Computed values

YMg11Ni (C2/m), (010) surface by the study of adsorption in HSE06 (starting from r2SCAN's structures) → energy of adsorption of OH from the Heyd–Scuseria–Ernzerhof (HSE06) functional -1.63 eV, HSE06 adsorption energy of Cl -2.15 eV, HSE06 adsorption energy of Cl relative to that of OH -0.527 eV